DFT-r2SCAN gives rhombohedral BaSr2Zn9 in R-3m an average Bader volume of Ba of 26.1 Å³, an average Bader volume of Sr of 19.6 Å³ and an average Bader volume of Zn of 20.7 Å³. DFT-r2SCAN gives Ti3CAsN in P-3m1 a main component Vzz of the EFG tensor at N of 0.03 ×10²¹ V/m².